Simulation summary

ordered AgInSe1.5S0.5 in C2, point defect Li_i by a hydrogen-like model (on r2SCAN+rVV10's band mass) (remark: a hydrogen-like estimate) => defect's donor level, below the conduction-band bottom 0.01 eV, defect's deepest level, from the nearer band edge 0.01 eV
Ti5Ge in Cmmm by DFT (PBEsol) => lowest optical phonon at the zone centre (negative if imaginary) 146.0 cm⁻¹
Sc12Pd6Bi in Im-3 by r2SCAN meta-GGA => colour CIELAB (L*) 78, colour CIELAB (a*) -4, colour CIELAB (b*) 9, colour CIELAB (C*) 10
La2Pd6As in C2/m by r2SCAN meta-GGA => plasma frequency 2.92 eV, rms Fermi velocity 2.91 ×10⁵ m/s, resistivity times mean free path 19.2 ×10⁻¹⁶ Ω m², lowest plasma frequency 2.64 eV, highest plasma frequency 3.20 eV, resistivity times mean free path along best axis 15.2 ×10⁻¹⁶ Ω m²
Bi6TeO12 in R-3 by G0W0 with spin-orbit coupling => calculated band gap 3.6 eV
InAl5AsSb5 in P3m1, at 1.5 GPa by B1WC => volume 28 Å³ per atom
monoclinic double perovskite Sr2MnTeO6(10-2) surface by r2SCAN meta-GGA => surface energy 1.2 J/m²
a-Al2O3 covered by crystalline Nb3Ti by r2SCAN meta-GGA (remark: a learned potential made the glass; this method failed its lab check) => effective work function 3.812 eV